First-principles data

ZrTiTe4 (P2/m)
functional: BEEF-vdW
mean atomic volume: 30.2 A^3/atom